Within r2SCAN+D4, the (110) surface of YHf in P4/nmm is found to have a surface energy of 1.24 J/m2.
Within HSE06, the (11-20) surface of Mn2Rh3Ge in P-3m1 (8.5 Å film) (remark: doubtful: it includes the strain energy of another functional's geometry) is found to have a surface energy of 1.88 J/m2.
The (100) surface of KAgInCl6 in C2 (3.5 Å film) was studied in PBEsol, where its surface energy equals 0.13 J/m2.
Within PBEsol, a (100)-oriented surface of Sc4CNO2 in I4/mmm (4.5 Å thick) is found to have a surface energy of 1.32 J/m2.
The (100) surface of MgBeZn2O4 in I-42m (4.4 Å film) was studied in SevenNet-l3i5 (machine-learned potential), where its surface energy equals 2.45 J/m2.
Within r2SCAN, the (11-21) surface of SiBCP in P3m1 (remark: may be polar) is found to have a surface energy of 2.33 J/m2.
Within r2SCAN, a (01-2)-oriented surface of Sc2Si2O7 in P-1 (remark: perhaps lowered by a distortion) is found to have a surface energy of 0.78 J/m2.
Within r2SCAN, a (103)-oriented surface of Al5Ni2Ba in Immm (top layer Ni, then BaAl5) is found to have a surface energy of 1.20 J/m2.
Within r2SCAN, the (11-1) surface of Sr2InRuO6 in P21/c is found to have a surface energy of 1.27 J/m2.
Within r2SCAN, the (331) surface of MnFeCoRh in F-43m is found to have a surface energy of 2.46 J/m2.
Within r2SCAN, a (0001)-oriented surface of Cu5Si in P-62m is found to have a surface energy of 1.41 J/m2.
A (021)-oriented surface of ThCuCsTe3 in Cmcm was studied in r2SCAN+rVV10, where its surface energy equals 0.44 J/m2.